First-principles data

* VNbAu2S4 (P-6m2, no. 187): r2SCAN total magnetic moment per atom 0.0 μ_B/atom
* Au3Os7Ta20 (0 1 3) surface (Amm2, no. 38): r2SCAN specific surface energy 2.9 J/m²
* PdIr2Rh4 (R-3m, no. 166): r2SCAN mean Bader atomic volume of rhodium 13.7 Å3, mean Bader atomic volume of iridium 14.5 Å3, mean Bader atomic volume of palladium 14.3 Å3
* Ru2Ca2O7 (Ima2, no. 46): r2SCAN average QTAIM charge of Ca 1.62 e, average QTAIM charge of Ru 2.18 e, average QTAIM charge of O -1.09 e
* Cr2CeNa3Se6 (C2/m, no. 12): r2SCAN per-atom electron population of the occupied Ce(5d) states 1.8, per-atom electron population of the occupied Cr(3d) states 4.6, Cr 3d-band center vs. EF (occupied states) -2.98 eV, per-atom electron population of the occupied Se(4p) states 4.8
* SnRb2Te4 (Pnma, no. 62): r²SCAN+rVV10 mass density 4.86 g/cm3, decomposition energy (negative if stable) 19 meV/atom, cohesion energy 2.88 eV atom⁻¹
* cubic yttrium oxide, Al substituting for Y next to Hf substituting for Y (Al_Y–Hf_Y): HSE06 binding energy Eb for Fermi level at the host's own trapped hole's level (positive = bound) -0.51 eV, binding energy Eb for Fermi level in the middle of the gap (positive = bound) 0.21 eV, binding energy Eb for Fermi level at the conduction band minimum (positive = bound) 0.16 eV, binding energy Eb for neutral pair from neutral constituents (positive = bound) 0.36 eV
* amorphous Zr0.7Si0.3O1.45N0.36 on GaN: r²SCAN with hybrid band edges (remark: a learned potential made the glass; this method failed a lab check: barrier for electrons) conduction band offset (CBO, Zr0.7Si0.3O1.45N0.36 relative to GaN) 1.395 eV
* Nb2Ta (I4/mmm, no. 139): r2SCAN lightness in the CIE L*a*b* color space 75, a* (CIELAB colour) 2, CIELAB b* -4, CIELAB chroma 4
* Mg2SrP2 (10-11) surface (P-3m1, no. 164), Mg termination above P: r2SCAN change in distance of the outermost Mg atoms from the slab midplane on relaxation -0.31 Å
* Al2CuSc3 (P4/mmm, no. 123): PBEsol min. optical phonon freq. at Γ (imag. as negative) 99.34 1/cm
* orthorhombic technetium hexafluoride: r²SCAN+rVV10 computed E_gap 0.2 eV